crystal & space group & theory & remark & result \\
\hline
O2 Sc2 Te1 & No. 139 & r2SCAN & - & cell volume (10 atoms) 162.3 Å³ \\
O12 V2 W3 & No. 60 & r2SCAN & - & cell volume 1140 Å³; number of formula units Z 4; volume per atom 16.77 Å³ \\
Ca1 Co1 Ga1 La1 & No. 216 & HSEsol & not the ground state & cell volume 389.4 Å³; number of formula units Z 4; volume per atom 24.34 Å³ \\
ZrSn2O4 & P21/c & HSE06 & - & cell volume (Z = 2) 243.6 Å³ \\
AuPd2CoSn2 & P3m1 & PET-OMat-S (machine-learned potential) & - & cell volume 101.9 Å³; number of formula units Z 1 \\
Cl3 Sc1 & No. 148 & r²SCAN+rVV10 & - & cell volume (hexagonal axes) 613.2 Å³; number of formula units Z 6 \\
Bi2Pd & C2/m & PET-MAD-S 1.6 (machine-learned potential) & - & cell volume (6 atoms) 154.9 Å³; volume per atom 25.82 Å³ \\
Al1 As4 Ga5 P2 & No. 146 & PBEsol+D3(BJ) & - & cell volume (hexagonal axes, 36 atoms) 776.7 Å³; volume per atom 21.57 Å³ \\
Hf2 Pb3 Zr1 & No. 65 & r2SCAN & - & cell volume (12 atoms) 284.0 Å³ \\
Al2 Lu1 O6 Y1 & No. 123 & PBEsol & - & cell volume 99.20 Å³; number of formula units Z 1 \\
B8 Nb1 V1 & No. 12 & r2SCAN & - & cell volume 170.1 Å³; number of atoms in the cell 20 \\
AlB7As8 & P-6m2 & PBE+D3(BJ) & - & cell volume (Z = 1) 293.4 Å³ \\
ordered Mg$_{0.75}$Zn$_{0.25}$S$_{0.5}$Se$_{0.5}$ & No. 5 & PBEsol & - & cell volume 373.9 Å³; number of atoms in the cell 16; volume per atom 23.37 Å³ \\
ordered Ga$_{0.2}$Al$_{0.8}$As$_{0.2}$Sb$_{0.8}$ & No. 44 & r2SCAN & - & cell volume 561.5 Å³; number of atoms in the cell 20 \\
Cd2 S2 Se1 Zn1 & No. 156 & PBEsol & - & cell volume (12 atoms) 287.5 Å³ \\
ordered CuCNTe$_{0.5}$Se$_{0.5}$ & No. 156 & r2SCAN & - & cell volume 345.1 Å³; number of atoms in the cell 16 \\
Cu1 In1 Y1 & No. 107 & HSE06 & - & cell volume (6 atoms) 127.5 Å³ \\
As1 K2 Li1 & No. 160 & optB88-vdW & doubtful: it relaxed to a cell whose proportions differ from the given one's by over 8% & cell volume (hexagonal axes) 346.2 Å³; number of atoms in the cell 12 \\
BiGa2S4 & P4/nnc & r2SCAN & - & cell volume 698.3 Å³; number of formula units Z 4 \\
Cr1 F6 Li1 & No. 2 & r²SCAN+U+rVV10 & - & cell volume 519.6 Å³; number of formula units Z 5 \\
Ag3 Co1 & No. 25 & PBEsol & - & cell volume (Z = 1) 61.02 Å³ \\
Ga1 P1 Ru2 & No. 123 & PET-MAD-S 1.6 (machine-learned potential) & - & cell volume (4 atoms) 51.52 Å³; volume per atom 12.88 Å³ \\
C3 Ge1 Sn4 & No. 38 & PBEsol & - & cell volume 300.5 Å³; number of formula units Z 2; volume per atom 18.78 Å³ \\
Ga4 N5 Sc1 & No. 119 & vdW-DF-cx & - & cell volume 244.3 Å³; number of formula units Z 2 \\
Cu1 O2 Sr1 & No. 65 & r2SCAN & - & cell volume 105.2 Å³; number of formula units Z 2 \\
Pt2Li & Fd-3m & r2SCAN & - & cell volume 402.0 Å³; number of atoms in the cell 24 \\
Ti4MoRu3 & P4/mmm & PBEsol & - & cell volume 115.2 Å³; number of atoms in the cell 8; volume per atom 14.40 Å³ \\
YPtSn & P63mc & SCAN+rVV10 & - & cell volume (Z = 2) 129.4 Å³ \\
Bi1 O6 Pb2 Ta1 & No. 123 & PBE & - & cell volume (10 atoms) 157.2 Å³; volume per atom 15.72 Å³ \\
ordered Zr$_{0.5}$Ti$_{0.5}$Nb$_2$N$_3$ & No. 5 & PET-OMAD-S (machine-learned potential) & - & cell volume 252.7 Å³; number of atoms in the cell 24; volume per atom 10.53 Å³ \\
Si & - & MS2 & - & cell volume 160.7 Å³; number of atoms in the cell 8 \\
Al1 La1 Nb2 O8 & No. 3 & HSE06 & - & cell volume 143.9 Å³; number of formula units Z 1 \\